Calculated properties

At the DFT (PBEsol) level, wurtzite CdTe (space group P63mc) (+0.5% uniaxial strain along [0001]) shows a lowest ω_opt(Γ) (< 0 if imaginary) of 27.59 cm^-1. According to DFT (r2SCAN), ordered TiFeCoGa0.5Al0.5 (space group P-4m2) has a Ti 3d orbital occupancy per atom of 2.9, a titanium 3d band centre (filled states only, valence band top at zero) of -2.47 eV, a Fe 3d orbital occupancy per atom of 7.1, an iron 3d band centre (filled states only, valence band top at zero) of -1.66 eV, a Co 3d orbital occupancy per atom of 7.9 and a cobalt 3d band centre (filled states only, valence band top at zero) of -2.16 eV.